DFT results

1. Ti2SnS5Se (space group P3m1): rVV10 c33 41.23 GPa, c44 9.85 GPa, polycrystalline Poisson's ratio ν (Hill average) 0.256
2. Ga2 La1 Lu1 Ni4 (space group P-6m2): r2SCAN meta-GGA c33 120.3 GPa, c44 24.18 GPa, polycrystalline Poisson's ratio ν (Hill average) 0.332, vL (polycrystal) 4.148 km s⁻¹, transverse elastic wave velocity in the polycrystal 2.082 km s⁻¹, elastic Debye temperature θD 271.6 K
3. Al2 Sr1 Te4 (space group I422): DFT (PBEsol) c33 74.55 GPa, c44 20.62 GPa, polycrystalline Poisson's ratio ν (Hill average) 0.244, vL (polycrystal) 3.256 km s⁻¹, transverse elastic wave velocity in the polycrystal 1.893 km s⁻¹, elastic Debye temperature θD 196.9 K
4. PtHgF6 (space group R-3): DFT (PBEsol) c33 51.99 GPa, c44 20.34 GPa, polycrystalline Poisson's ratio ν (Hill average) 0.333, vL (polycrystal) 2.408 km s⁻¹, transverse elastic wave velocity in the polycrystal 1.206 km s⁻¹, elastic Debye temperature θD 165.8 K
5. Br1 Cr1 Se1 (space group P3m1): r2SCAN+rVV10 c33 30.30 GPa, c44 7.93 GPa, largest local magnetic moment (spin contribution) 3.074 Bohr magnetons, mL (most magnetic element) 0.005 Bohr magnetons, polycrystalline Poisson's ratio ν (Hill average) 0.251
6. bcc V: rev-vdW-DF2 c33 274 GPa, c44 14.5 GPa, c66 14.5 GPa; vs expt.: C44 43 GPa (bcc)
7. Be2CuGaS4 (space group I-42m): DFT (PBEsol) c33 140.3 GPa, c44 65.54 GPa, polycrystalline Poisson's ratio ν (Hill average) 0.274, vL (polycrystal) 6.639 km s⁻¹, transverse elastic wave velocity in the polycrystal 3.703 km s⁻¹, elastic Debye temperature θD 485.6 K
8. Te1 Yb1 (space group Fm-3m): vdW-DF-cx c33 124 GPa, c44 19.7 GPa, c66 19.7 GPa
9. Ga2 Ir2 Mg1 Y1 (space group P-3m1): DFT (PBEsol) c33 131.0 GPa, c44 62.37 GPa, direction-averaged Drude plasma frequency 3.956 eV, Drude plasma frequency for light polarized in the basal plane 4.468 eV, unscreened plasma frequency along c 2.650 eV, (ρλ)_avg over directions 20.49 10⁻¹⁶ Ω m²
10. monazite CePO4: r2SCAN+U c33 186 GPa, c44 51.2 GPa, c66 47.0 GPa
11. ZnAl2O4 spinel (space group Fd-3m): revPBE c33 261 GPa, c44 133 GPa, c66 133 GPa; vs expt.: C44 139 GPa (spinel, single crystal, 298 K, Brillouin scattering)
12. As2 Cu2 La1 Sr1 (space group P-3m1): DFT (PBEsol) c33 110.6 GPa, c44 45.46 GPa, direction-averaged Drude plasma frequency 2.476 eV, Drude plasma frequency for light polarized in the basal plane 2.967 eV, unscreened plasma frequency along c 0.888 eV, (ρλ)_avg over directions 29.30 10⁻¹⁶ Ω m²